Task: estimate the DFT-r2SCAN result for RbBrF6 (space group R-3).
Answer: volume 16.0 Å^3/atom

Q: What does DFT-r2SCAN give for GaNbZr (space group P4/nmm, tetragonal)?
A: The volume is 18.9 Å^3/atom.